First-principles data

When CsMgAlF6 in Imma is calculated with r2SCAN meta-GGA, the size of the Mg NMR quadrupolar coupling C_Q is 5.68 MHz, the highest pure quadrupole resonance frequency of magnesium is 1.70 MHz, the electric field gradient V_zz at Al is 1.52 ×10²¹ V/m², the EFG asymmetry parameter η at the Al site is 0.04, the size of the Al NMR quadrupolar coupling C_Q is 5.40 MHz and the highest pure quadrupole resonance frequency of aluminum is 1.62 MHz.